Calculations on the La-Rh-Zn compound La<sub>2</sub>Rh<sub>2</sub>Zn (C2/c) with DFT (r2SCAN) yield an elastic constant C<sub>46</sub> of 7.9 GPa.

With DFT (r2SCAN), we obtain for Y3IrO (Cmcm) an elastic constant C<sub>44</sub> of 23.0 GPa, an elastic constant C<sub>55</sub> of 66.5 GPa and an elastic constant C<sub>66</sub> of 41.8 GPa.

Calculations on C<sub>12</sub>H<sub>12</sub>CaN<sub>2</sub>O<sub>8</sub> (P2<sub>1</sub>/c) with r²SCAN+rVV10 yield an elastic constant C<sub>44</sub> of 16.1 GPa, an elastic constant C<sub>55</sub> of 13.7 GPa, an elastic constant C<sub>66</sub> of 9.1 GPa, an elastic constant C<sub>15</sub> of 1.3 GPa, an elastic constant C<sub>25</sub> of 5.0 GPa and an elastic constant C<sub>35</sub> of 9.6 GPa.

With DFT (r2SCAN), we obtain for strontium platinum phosphide (Sr<sub>8</sub>PtP<sub>2</sub>) (C2/m) an elastic constant C<sub>11</sub> of 46.4 GPa, an elastic constant C<sub>12</sub> of 22.1 GPa, an elastic constant C<sub>13</sub> of 15.3 GPa, an elastic constant C<sub>22</sub> of 34.9 GPa, an elastic constant C<sub>23</sub> of 11.7 GPa and an elastic constant C<sub>33</sub> of 46.4 GPa.

Calculations on Al(HPO<sub>4</sub>)(H<sub>2</sub>PO<sub>4</sub>)·H<sub>2</sub>O (P2<sub>1</sub>/c) with r²SCAN+rVV10 yield an elastic constant C<sub>44</sub> of 46.2 GPa, an elastic constant C<sub>55</sub> of 27.5 GPa, an elastic constant C<sub>66</sub> of 41.7 GPa, an elastic constant C<sub>15</sub> of -9.4 GPa, an elastic constant C<sub>25</sub> of -4.8 GPa and an elastic constant C<sub>35</sub> of -18.3 GPa.

Calculations on BaGa4Sn12 (Im-3) with DFT (r2SCAN) yield an elastic constant C<sub>11</sub> of 80.5 GPa, an elastic constant C<sub>12</sub> of 33.4 GPa and an elastic constant C<sub>44</sub> of 6.9 GPa.

Calculations on MnAlGe (manganese aluminum germanide) (Pnma) with DFT (r2SCAN) yield an elastic constant C<sub>44</sub> of 90.9 GPa, an elastic constant C<sub>55</sub> of 87.4 GPa and an elastic constant C<sub>66</sub> of 81.0 GPa.

Calculations on C<sub>10</sub>H<sub>7</sub>Br<sub>2</sub>NO<sub>2</sub> (P-1) with r²SCAN+rVV10 yield an elastic constant C<sub>11</sub> of 40.4 GPa, an elastic constant C<sub>12</sub> of 2.3 GPa, an elastic constant C<sub>13</sub> of 11.0 GPa, an elastic constant C<sub>22</sub> of 18.6 GPa, an elastic constant C<sub>23</sub> of 5.9 GPa and an elastic constant C<sub>33</sub> of 30.5 GPa.

With DFT (r2SCAN), we obtain for the Pd-Pt compound Pd<sub>4</sub>Pt (R-3m) an elastic constant C<sub>11</sub> of 299 GPa, an elastic constant C<sub>12</sub> of 158 GPa, an elastic constant C<sub>13</sub> of 147 GPa, an elastic constant C<sub>33</sub> of 301 GPa, an elastic constant C<sub>44</sub> of 49.3 GPa and an elastic constant C<sub>14</sub> of -20.8 GPa.

With DFT (r2SCAN), we obtain for PbO<sub>2</sub> (plumbic oxide) (C2/m) an elastic constant C<sub>11</sub> of 150 GPa, an elastic constant C<sub>12</sub> of 87.1 GPa, an elastic constant C<sub>13</sub> of 64.8 GPa, an elastic constant C<sub>22</sub> of 233 GPa, an elastic constant C<sub>23</sub> of 68.4 GPa and an elastic constant C<sub>33</sub> of 72.0 GPa.

Calculations on the La-Mg-Rh compound La<sub>4</sub>Mg<sub>3</sub>Rh<sub>2</sub> (P2/m) with DFT (r2SCAN) yield an elastic constant C<sub>11</sub> of 54.7 GPa, an elastic constant C<sub>12</sub> of 32.9 GPa, an elastic constant C<sub>13</sub> of 30.0 GPa, an elastic constant C<sub>22</sub> of 73.9 GPa, an elastic constant C<sub>23</sub> of 33.4 GPa and an elastic constant C<sub>33</sub> of 57.2 GPa.

With DFT (r2SCAN), we obtain for hafnium zirconium bismuth arsenide (HfZrBiAs) (P-6m2) an elastic constant C<sub>11</sub> of 161 GPa, an elastic constant C<sub>12</sub> of 74.7 GPa, an elastic constant C<sub>13</sub> of 85.9 GPa, an elastic constant C<sub>33</sub> of 177 GPa and an elastic constant C<sub>44</sub> of 99.4 GPa.

With r²SCAN+U, we obtain for manganese titanium oxide (MnTiO<sub>4</sub>) (P2/c) an elastic constant C<sub>44</sub> of 122 GPa, an elastic constant C<sub>55</sub> of 140 GPa, an elastic constant C<sub>66</sub> of 142 GPa, an elastic constant C<sub>15</sub> of 5.4 GPa, an elastic constant C<sub>25</sub> of -18.5 GPa and an elastic constant C<sub>35</sub> of -15.4 GPa.

Calculations on hohmannite (Fe<sub>2</sub>O(SO<sub>4</sub>)<sub>2</sub>·8H<sub>2</sub>O) with r²SCAN+U+rVV10 yield an elastic constant C<sub>11</sub> of 74.0 GPa, an elastic constant C<sub>12</sub> of 27.7 GPa, an elastic constant C<sub>13</sub> of 23.4 GPa, an elastic constant C<sub>22</sub> of 45.4 GPa, an elastic constant C<sub>23</sub> of 26.5 GPa and an elastic constant C<sub>33</sub> of 60.2 GPa.

Calculations on AgMgPt2O6 (Cmmm) with DFT (r2SCAN) yield an elastic constant C<sub>44</sub> of 2.9 GPa, an elastic constant C<sub>55</sub> of 61.1 GPa and an elastic constant C<sub>66</sub> of 75.2 GPa.

With DFT (r2SCAN), we obtain for strontium rhodium tantalum oxide (Sr<sub>8</sub>Rh<sub>3</sub>TaO<sub>16</sub>) (I-4) an elastic constant C<sub>11</sub> of 216 GPa, an elastic constant C<sub>12</sub> of 106 GPa, an elastic constant C<sub>13</sub> of 97.9 GPa, an elastic constant C<sub>33</sub> of 205 GPa, an elastic constant C<sub>44</sub> of 53.5 GPa and an elastic constant C<sub>66</sub> of 101 GPa.